Compound	Space group	System	Method	Cleaving energy [J m⁻²]
SnCuO2	P4mm, tetragonal	ultrathin sheet, layer number N = 1	PBE+D3(BJ)	0.36
HfSSe	P3m1	sheet, 1 layer	PET-OMat-S+D3(BJ) (machine-learned potential)	0.40